Simulation summary

- Ga5CoLu [P4/mmm]: r2SCAN magnetic moment 0.0 Bohr magnetons per atom
- Tl-2212 (Tl-2212): r2SCAN magnetic moment 0.0 Bohr magnetons per atom
- Sn2Fr4S5 [P-1]: r2SCAN magnetic moment 0.0 Bohr magnetons per atom
- Ba2FeSbO6 [P-3m1]: r2SCAN magnetic moment 0.0 Bohr magnetons per atom
- RbBS6 [P-4]: r2SCAN magnetic moment 0.0 Bohr magnetons per atom
- G-phase Ni16Ti6Ge7: r2SCAN magnetic moment 0.0 Bohr magnetons per atom
- PbSn4SiO12P2 [Iba2]: r²SCAN+rVV10 magnetic moment 0.0 Bohr magnetons per atom
- La2C2S [C2/m]: r2SCAN magnetic moment 0.0 Bohr magnetons per atom
- CuMn2Cr2O8 [C2/m]: r2SCAN magnetic moment 0.0 Bohr magnetons per atom
- Ir2Os2Ni [I4/mmm]: r2SCAN (remark: the magnetic order is undecided) magnetic moment 0.0 Bohr magnetons per atom
- LiGaBr4 (lithium tetrabromogallate) [I-4]: r²SCAN+rVV10 magnetic moment 0.0 Bohr magnetons per atom
- Ag2PbSiS4 [Ama2]: r2SCAN magnetic moment 0.0 Bohr magnetons per atom
- TiKF5 [Ima2]: r2SCAN magnetic moment 0.0 Bohr magnetons per atom
- OsFeSi2 [Fm-3m]: r2SCAN magnetic moment 0.0 Bohr magnetons per atom
- Rb2HfF6 (rubidium hexafluorohafnate) [P-3m1]: HSE06 magnetic moment 0.0 Bohr magnetons per atom
- CaGeN2 [Pna21]: LDA magnetic moment 0.0 Bohr magnetons per atom
- Cd2GeSiAs4 [I-4]: r²SCAN+rVV10 magnetic moment 0.0 Bohr magnetons per atom
- (SeCl3)(SO3Cl) [P-1]: r²SCAN+D4 magnetic moment 0.0 Bohr magnetons per atom
- Co2MnY2 [Immm]: r2SCAN magnetic moment 0.0 Bohr magnetons per atom
- VAlSr2O6 [Fm-3m]: r²SCAN+rVV10 magnetic moment 0.0 Bohr magnetons per atom
- BePb7I16 [Cm]: rev-vdW-DF2 magnetic moment 0.0 Bohr magnetons per atom
- Bi2GdO4I [P4/mmm]: PBE magnetic moment 0.0 Bohr magnetons per atom
- Ag3Gd [I4/mmm]: r2SCAN magnetic moment 0.0 Bohr magnetons per atom
- NiS3 [Im-3]: r²SCAN+rVV10 magnetic moment 0.0 Bohr magnetons per atom